Computed values

Crystal  Space group  System  Functional  Result
intermetallic Ba2CaAu  Pmmn, #59  -2.4% biaxial strain parallel to (100)  LDA  average DOS within approximately ±0.2 eV of the Fermi level 1.122 states/eV per atom
intermetallic Zr6RuOs2  I4/mmm, #139  (110) slab  r²SCAN  electron work function 3.9 eV
Ca3Pt2Sb3  Cmcm  -  r²SCAN  density of states at the Fermi level 0.26 per eV per atom
Li4Pa3S8  C2  -  r2SCAN shifted to the HSE06 gap  static index of refraction (electronic only) 2.22; high-frequency dielectric constant 4.92; refractive index at 589 nm 2.46; Δn(λ → ∞) 0.199; Δn at 589 nm 0.451; direct absorption onset at α = 1 μm⁻¹ 1.98 eV